Computed values

Cs2CeI2Br4 (I4/mmm) was studied in r²SCAN+rVV10, where its density of states effective mass for electrons equals 35 m_0, its effective density of states for electrons at T = 300 K equals 5.2e+21 cm⁻³, its energy separation between the two lowest conduction bands equals 0.18 eV, its m<sub>h</sub>* equals 1.3 m_0, its hole DOS effective mass equals 3.1 m_0 and its valence-band effective DOS at 300 K equals 1.4e+20 cm⁻³. NdCoH<sub>6</sub> (neodymium cobalt hydride) (No. 166) was studied in DFT-r2SCAN, where its density of states effective mass for electrons equals 2.2 m_0, its effective density of states for electrons at T = 300 K equals 8.1e+19 cm⁻³, its energy separation between the two lowest conduction bands equals 2.61 eV, its m<sub>h</sub>* equals 7.8 m_0, its hole DOS effective mass equals 27 m_0 and its valence-band effective DOS at 300 K equals 3.4e+21 cm⁻³. RbKLiAs (rubidium potassium lithium arsenide) (No. 160) was studied in r²SCAN+rVV10, where its density of states effective mass for electrons equals 0.17 m_0, its effective density of states for electrons at T = 300 K equals 1.8e+18 cm⁻³, its energy separation between the two lowest conduction bands equals 3.35 eV, its m<sub>h</sub>* equals 1.8 m_0, its hole DOS effective mass equals 6.0 m_0 and its valence-band effective DOS at 300 K equals 3.7e+20 cm⁻³. Within DFT-r2SCAN, Tl<sub>3</sub>Cu<sub>2</sub>O<sub>4</sub> (thallium copper oxide) (No. 15) is found to have a density of states effective mass for electrons of 2.1 m_0, an effective density of states for electrons at T = 300 K of 7.4e+19 cm⁻³, an E(next same-spin CB) − E(lowest CB) of 0.10 eV, a m<sub>h</sub>* of 2.4 m_0, a hole DOS effective mass of 3.4 m_0 and a valence-band effective DOS at 300 K of 1.5e+20 cm⁻³. La<sub>6</sub>FeBr<sub>10</sub> (lanthanum iron bromide) (No. 76) was studied in r²SCAN+rVV10, where its density of states effective mass for electrons equals 5.2 m_0, its effective density of states for electrons at T = 300 K equals 3e+20 cm⁻³, its energy separation between the two lowest conduction bands equals 0.00 eV, its m<sub>h</sub>* equals 13 m_0, its hole DOS effective mass equals 9.9 m_0 and its valence-band effective DOS at 300 K equals 7.8e+20 cm⁻³. FeF3·9H2O (R3) was studied in r²SCAN+U+rVV10, where its density of states effective mass for electrons equals 36 m_0, its effective density of states for electrons at T = 300 K equals 5.5e+21 cm⁻³, its E(next same-spin CB) − E(lowest CB) equals 0.00 eV, its energy of the opposite-spin conduction band minimum above the CBM equals 2.59 eV, its m<sub>h</sub>* equals 11 m_0 and its hole DOS effective mass equals 8.6 m_0. Within r²SCAN+rVV10, Al<sub>2</sub>SbAs (No. 115) is found to have a density of states effective mass for electrons of 0.21 m_0, an effective density of states for electrons at T = 300 K of 2.4e+18 cm⁻³, an energy separation between the two lowest conduction bands of 0.87 eV, a m<sub>h</sub>* of 0.37 m_0, a hole DOS effective mass of 1.1 m_0 and a valence-band effective DOS at 300 K of 2.8e+19 cm⁻³. Within DFT-r2SCAN, AgF<sub>3</sub> (silver fluoride) (No. 178) is found to have a density of states effective mass for electrons of 3.2 m_0, an effective density of states for electrons at T = 300 K of 1.5e+20 cm⁻³, an energy separation between the two lowest conduction bands of 0.07 eV, a m<sub>h</sub>* of 1.8 m_0, a hole DOS effective mass of 2.4 m_0 and a valence-band effective DOS at 300 K of 9.4e+19 cm⁻³. MgAuF<sub>6</sub> (magnesium gold fluoride) (No. 15) was studied in DFT-r2SCAN, where its density of states effective mass for electrons equals 6.9 m_0, its effective density of states for electrons at T = 300 K equals 4.5e+20 cm⁻³, its E(next same-spin CB) − E(lowest CB) equals 0.17 eV, its m<sub>h</sub>* equals 47 m_0, its hole DOS effective mass equals 21 m_0 and its valence-band effective DOS at 300 K equals 2.4e+21 cm⁻³. beta'-Mo<sub>9</sub>O<sub>26</sub> was studied in r²SCAN+U, where its density of states effective mass for electrons equals 1.3 m_0, its effective density of states for electrons at T = 300 K equals 3.6e+19 cm⁻³, its E(next same-spin CB) − E(lowest CB) equals 0.00 eV, its energy of the opposite-spin conduction band minimum above the CBM equals 0.07 eV, its m<sub>h</sub>* equals 0.30 m_0 and its hole DOS effective mass equals 1.5 m_0. TlLa<sub>3</sub>O<sub>6</sub> (thallium lanthanum oxide) (No. 36) was studied in DFT-r2SCAN, where its density of states effective mass for electrons equals 0.72 m_0, its effective density of states for electrons at T = 300 K equals 1.5e+19 cm⁻³, its energy separation between the two lowest conduction bands equals 1.53 eV, its m<sub>h</sub>* equals 4.3 m_0, its hole DOS effective mass equals 6.8 m_0 and its valence-band effective DOS at 300 K equals 4.5e+20 cm⁻³. Na3CoF7 (Cm) was studied in r²SCAN+U, where its density of states effective mass for electrons equals 8.9 m_0, its effective density of states for electrons at T = 300 K equals 6.6e+20 cm⁻³, its E(next same-spin CB) − E(lowest CB) equals 0.93 eV, its energy of the opposite-spin conduction band minimum above the CBM equals 0.64 eV, its m<sub>h</sub>* equals 7.0 m_0 and its hole DOS effective mass equals 13 m_0.